| formula | space group | method | result |
|---|---|---|---|
| K$_{4}$ScTaCl$_{12}$ | R$\bar{3}$m, #166 | DFT-PBEsol | conventional cell volume (hexagonal axes, 54 atoms) 1492 Å³ |
| hexagonal close-packed Ti | - | DFT-r2SCAN | unit cell volume (2 atoms) 34.61 Å³ |
| SnGeS$_{2}$ | Pmc2$_{1}$, #26 | optB86b-vdW | unit cell volume 177.9 Å³; number of formula units Z 2 |
| MgIr$_{2}$Zn$_{6}$ | R$\bar{3}$m, #166 | DFT-r2SCAN | unit cell volume (hexagonal axes, Z = 3) 376.0 Å³ |
| TiHfCP | P4/mmm, #123 | DFT-r2SCAN | volume of the unit cell 57.24 Å³; number of formula units Z 1; volume per atom 14.31 Å³ |
| Ta$_{2}$O$_{5}$ | I4/mmm, #139 | SevenNet-0+D3(BJ) (machine-learned potential) | unit cell volume (14 atoms) 267.8 Å³; volume per atom 19.13 Å³ |
| BaTaS$_{3}$ | P6$_{3}$/mmc, #194 | r2SCAN+rVV10 | cell volume V 231.9 Å³; number of formula units Z 2 |
| Na$_{6}$CaLaTe$_{2}$ | P4/nmm, #129 | DFT-r2SCAN | cell volume 744.0 Å³; number of atoms in the cell 20 |
| Li$_{4}$OsH$_{6}$ | R$\bar{3}$c, #167 | DFT-r2SCAN | volume of the unit cell (hexagonal axes) 596.0 Å³; number of atoms in the cell 66; volume per atom 9.030 Å³ |
| BaPb$_{2}$ | P$\bar{3}$m1, #164 | DFT-r2SCAN | unit cell volume 114.1 Å³; number of formula units Z 1 |
| MgCoO2 | R-3m | DFT (LDA) | volume of the conventional unit cell (hexagonal axes) 106.9 Å³; number of atoms in the cell 12 |
| Zn$_{4}$ZrTi$_{3}$N$_{8}$ | Cm, #8 | r2SCANh | unit cell volume 352.3 Å³; number of formula units Z 2 |
| ordered Cd$_{0.5}$Zn$_{0.5}$ | P$\bar{6}$m2, #187 | DFT-PBE | volume of the unit cell 37.68 Å³; number of atoms in the cell 2 |
| TaTi$_{2}$O$_{6}$ | P312, #149 | DFT-r2SCAN | volume of the unit cell (9 atoms) 97.31 Å³ |
| Mn2OF2 | C2/c | r2SCAN+U | unit cell volume (Z = 12) 748.2 Å³ |
| Hf4ZrN4 | I4/m | HSEsol | volume of the conventional unit cell 228.3 Å³; number of atoms in the cell 18 |
| Sn$_{3}$Ge$_{3}$Se$_{2}$S$_{2}$Te$_{2}$ | Cm, #8 | PET-OMAD-S (machine-learned potential) | unit cell volume (Z = 2) 595.7 Å³; volume per atom 24.82 Å³ |
| BaSrMgWO$_{6}$ | F$\bar{4}$3m, #216 | SevenNet-0 (machine-learned potential) | unit cell volume (40 atoms) 538.6 Å³ |
| fcc Ni | - | DFT-PBE | volume of the unit cell 43.52 Å³; number of atoms in the cell 4 |
| Ba2SnTiO6 | P4/mmm | DFT-PBE | unit cell volume 138.9 Å³; number of atoms in the cell 10 |
| γ′-TaCo$_{3}$ | - | OFR2 | volume of the conventional unit cell (4 atoms) 46.22 Å³ |
| L12 AlCo$_{3}$ | - | DFT (LDA) | cell volume V (Z = 1) 41.53 Å³ |
| Na$_{2}$MnO$_{3}$ | C2/m, #12 | r2SCAN+rVV10 | cell volume (Z = 4) 243.4 Å³ |
| CsVF$_{3}$ | Pm$\bar{3}$m, #221 | r2SCAN+U | unit cell volume 78.55 Å³; number of atoms in the cell 5; volume per atom 15.71 Å³ |